Calculated properties

Task: estimate the hybrid DFT (HSE06) result for Cd_{Cu} in stannite Cu2HgSiTe4 (I-42m) (1 out of 8).
Answer: computed widest band gap in the vicinity of the Fermi level 0.662 eV and computed energy of the lowest unoccupied state relative to the highest occupied state 0.000 eV

Task: estimate the r²SCAN+rVV10 result for the (010) surface plane of orthorhombic tin monoxide (Cmcm).
Answer: valence band maximum below the vacuum level 5.2 eV
In the lab, SnO (P4/nmm) shows a surface ionisation energy of 4.65 eV (film, p-type, measured in air, photoelectron spectroscopy in air).